At the DFT (r2SCAN) level, trigonal Al₂SrC₂ [P3̄m1] (300 K) shows a frequency below which heat is carried in 100 nm grains (50%) of 164 cm-1 and a frequency below which heat is carried in 100 nm grains (90%) of 371 cm-1.

According to DFT (r2SCAN), cubic Cr₂AgS₄ [Fd3̄m] (600 K) has a frequency below which heat is carried in 100 nm grains (50%) of 55 cm-1 and a frequency below which heat is carried in 100 nm grains (90%) of 158 cm-1.

At the DFT (r2SCAN) level, BaPdMoO6 [P312] (at 600 K) shows a frequency below which heat is carried in 100 nm grains (50%) of 60 cm-1 and a frequency below which heat is carried in 100 nm grains (90%) of 264 cm-1.

According to r2SCAN+rVV10, Ga5As3Se3 [Pmm2] (at 600 K) has a frequency below which heat is carried in 100 nm grains (50%) of 60 cm-1 and a frequency below which heat is carried in 100 nm grains (90%) of 134 cm-1.

At the r2SCAN+U level, triclinic Sr₆MnInB₆O₁₈ [P1̄] (300 K) shows a frequency below which heat is carried in 100 nm grains (50%) of 60 cm-1 and a frequency below which heat is carried in 100 nm grains (90%) of 157 cm-1.

At the r2SCAN+U level, triclinic V₂TaTiO₆ [P1] (300 K) shows a frequency below which heat is carried in 100 nm grains (50%) of 87 cm-1 and a frequency below which heat is carried in 100 nm grains (90%) of 222 cm-1.

According to r2SCAN+U, MgMn2O4 [I41/a] (at 600 K) has a frequency below which heat is carried in 100 nm grains (50%) of 101 cm-1 and a frequency below which heat is carried in 100 nm grains (90%) of 296 cm-1.

At the r2SCAN+rVV10 level, monoclinic Rb₃BP₂ [C2/c] (300 K) shows a frequency below which heat is carried in 100 nm grains (50%) of 30 cm-1 and a frequency below which heat is carried in 100 nm grains (90%) of 74 cm-1.

According to DFT (r2SCAN), orthorhombic AlMg₁₄CuO₁₆ [Pmmm] (600 K) has a frequency below which heat is carried in 100 nm grains (50%) of 203 cm-1 and a frequency below which heat is carried in 100 nm grains (90%) of 476 cm-1.

According to r2SCAN+rVV10, tetragonal Al₅AgSe₈ [P4̄2m] (300 K) has a frequency below which heat is carried in 100 nm grains (50%) of 64 cm-1 and a frequency below which heat is carried in 100 nm grains (90%) of 161 cm-1.

At the r2SCAN+rVV10 level, MgCdSe2 [R3m] (at 300 K) shows a frequency below which heat is carried in 100 nm grains (50%) of 56 cm-1 and a frequency below which heat is carried in 100 nm grains (90%) of 106 cm-1.

According to DFT (r2SCAN), hexagonal AlMgGd₃S₇ [P6₃] (600 K) has a frequency below which heat is carried in 100 nm grains (50%) of 40 cm-1 and a frequency below which heat is carried in 100 nm grains (90%) of 174 cm-1.

At the DFT (r2SCAN) level, triclinic NbCuO₃F [P1̄] (600 K) shows a frequency below which heat is carried in 100 nm grains (50%) of 87 cm-1 and a frequency below which heat is carried in 100 nm grains (90%) of 364 cm-1.

According to DFT (r2SCAN), tetragonal Zn₂GeSiAs₄ [I4̄] (300 K) has a frequency below which heat is carried in 100 nm grains (50%) of 69 cm-1 and a frequency below which heat is carried in 100 nm grains (90%) of 156 cm-1.

According to r2SCAN+rVV10, monoclinic CrTeS₄ [P2/m] (300 K) has a frequency below which heat is carried in 100 nm grains (50%) of 86 cm-1 and a frequency below which heat is carried in 100 nm grains (90%) of 183 cm-1.

According to r2SCAN+U, trigonal SnCoTeO₆ [P3̄1c] (300 K) has a frequency below which heat is carried in 100 nm grains (50%) of 93 cm-1 and a frequency below which heat is carried in 100 nm grains (90%) of 279 cm-1.

According to DFT (r2SCAN), tetragonal CaBa₂Si₄B₂O₁₄ [I4̄2m] (300 K) has a frequency below which heat is carried in 100 nm grains (50%) of 74 cm-1 and a frequency below which heat is carried in 100 nm grains (90%) of 456 cm-1.

According to DFT (r2SCAN), tetragonal CaB₂C₂ [I4/mcm] (300 K) has a frequency below which heat is carried in 100 nm grains (50%) of 296 cm-1 and a frequency below which heat is carried in 100 nm grains (90%) of 702 cm-1.

According to r2SCAN+U, MnV4O12 [C2] (at 300 K) has a frequency below which heat is carried in 100 nm grains (90%) of 376 cm-1.

At the DFT (r2SCAN) level, SrV2O6 [Pnma] (at 300 K) shows a frequency below which heat is carried in 100 nm grains (50%) of 86 cm-1 and a frequency below which heat is carried in 100 nm grains (90%) of 508 cm-1.

According to r2SCAN+rVV10, monoclinic UCs₂O₂Br₄ [P2₁/c] (300 K) has a frequency below which heat is carried in 100 nm grains (50%) of 21 cm-1.

At the DFT (r2SCAN) level, monoclinic Cr₃KS₅ [C2/m] (600 K) shows a frequency below which heat is carried in 100 nm grains (50%) of 89 cm-1 and a frequency below which heat is carried in 100 nm grains (90%) of 196 cm-1.